Simulation summary

Compound, Space group, Method, Result
NdInO3, Pnma, r²SCAN, unit cell volume 273.6 Å³; number of formula units Z 4
InAl3P4, "Amm2, No. 38", GFN1-xTB (tight binding), unit cell volume 363.5 Å³; number of formula units Z 2; volume per atom 22.72 Å³
ZrSi5N8, "I-4, No. 82", GFN1-xTB (tight binding), unit cell volume (28 atoms) 308.7 Å³
Sr2AuHgGeAs, Pmma, r2SCAN+rVV10, cell volume 305.8 Å³; number of atoms in the cell 12
beta-MoB, Cmcm, HSE, volume of the unit cell 81.18 Å³; number of atoms in the cell 8
YLuAl2O6, "P2_1/c, No. 14", r²SCAN, cell volume 241.0 Å³; number of formula units Z 2
Sr2Zn4AlInSi2, C2, AM05, unit cell volume (20 atoms) 397.9 Å³; volume per atom 19.90 Å³
delafossite AgAlO2, "R-3m, No. 166", PBEsol+D3, unit cell volume (hexagonal axes) 130.5 Å³; number of atoms in the cell 12
Ba2NiSn2O7, "P1, No. 1", PBE+U, unit-cell volume 447.8 Å³; number of formula units Z 2
Nb2Si3C5, "Imm2, No. 44", r2SCAN+rVV10, unit cell volume (Z = 2) 236.6 Å³
Mg2MnWO6, "R3, No. 146", r2SCAN+U+rVV10, conventional cell volume (hexagonal axes) 323.1 Å³; number of formula units Z 3
RhGeTe, "Pbca, No. 61", r2SCAN+D3(BJ), cell volume 468.9 Å³; number of atoms in the cell 24